DFT results

amorphous Fe<sub>60</sub>Ni<sub>15</sub>P<sub>25</sub> by r2SCAN (remark: a learned potential made the glass) → vibrational entropy (300 K) 3.43 k_B per atom, zero-point energy 40.0 meV atom⁻¹
BaSrAg2As2 (space group P-3m1) by r2SCAN → 298.15 K entropy 261.90 J/(mol K)
Ir1 Sb1 Ta6 (space group Pm-3, no. 200) by r2SCAN → formation energy relative to the convex hull 88 meV atom⁻¹, cohesive energy E<sub>c</sub> 7.44 eV per atom, D(E<sub>F</sub>) 0.74 per eV per atom, bare linear specific-heat coefficient γ<sub>b</sub> 13.84 mJ/(mol K²), crystallographic density D<sub>x</sub> 16.41 g/cm^3, ΔH<sub>f</sub> (incl. SOC) -0.293 eV per atom
Co2 Ga1 Zn2 (space group P4/mbm, no. 127), (100) face, 5.9 Å film by PBEsol+DMFT → Sommerfeld coefficient 33.495 mJ/(mol K²)
In2 Mg1 Rh4 Y1 (space group P4/mmm, no. 123) by r2SCAN → S<sub>vib</sub> at 50 K 24.0 J/(mol K), S<sub>vib</sub> at 100 K 89.6 J/(mol K), S<sub>vib</sub> at 200 K 199.2 J/(mol K), S<sub>vib</sub> at 298 K 272.8 J/(mol K), S<sub>vib</sub> at 600 K 408.8 J/(mol K), S<sub>vib</sub> at 1000 K 509.6 J/(mol K)
Fe2 Ni2 O7 Sr1 (space group I4/mmm, no. 139) by r2SCAN+U → formation energy relative to the convex hull 90 meV atom⁻¹, D(E<sub>F</sub>) 0.19 per eV per atom, bare linear specific-heat coefficient γ<sub>b</sub> 5.4 mJ/(mol K²), crystallographic density D<sub>x</sub> 5.57 g/cm^3
Pt1 Rh3 Sn2 (space group Pmc2<sub>1</sub>, no. 26) by r2SCAN → formation energy relative to the convex hull 15 meV atom⁻¹, cohesive energy E<sub>c</sub> 5.14 eV per atom, D(E<sub>F</sub>) 0.59 per eV per atom, bare linear specific-heat coefficient γ<sub>b</sub> 8.34 mJ/(mol K²), crystallographic density D<sub>x</sub> 12.79 g/cm^3, ΔH<sub>f</sub> (incl. SOC) -0.373 eV per atom
Co1 Fe1 (space group Fd-3m, no. 227) by r2SCAN, quasi-harmonic to first order, at constant pressure, with the electrons' part, if any → constant-pressure heat capacity C<sub>p</sub> at 300 K computed with the r2SCAN functional 46.4 J/(mol K)